Computed values

GeS$_{2}$ (germanium(IV) sulfide) (#137) was studied in r2SCAN+rVV10 with independent particles and HSE06's gap, at long wavelengths, where its long-wave birefringence by independent particles equals 0.032 and its long-wave refractive index by independent particles equals 2.41. Experimentally, GeS2 (amorphous) has a refractive index of 2.2 (at 589 nm).

Within r2SCAN with independent particles and HSE06's gap, at long wavelengths, CsInF$_{2}$ (#15) is found to have a long-wave birefringence by independent particles of 0.134 and a long-wave refractive index by independent particles of 1.85.

Ca$_{3}$Zn$_{2}$As$_{2}$H$_{4}$ (#166) was studied in r2SCAN with independent particles and r2SCAN's gap, at long wavelengths, where its long-wave birefringence by independent particles equals 0.046 and its long-wave refractive index by independent particles equals 2.71.

Sr2Sb2O2Se3 (C2/c) was studied in r2SCAN+rVV10 with independent particles and HSE06's gap, at long wavelengths, where its long-wave birefringence by independent particles equals 1.144 and its long-wave refractive index by independent particles equals 3.03.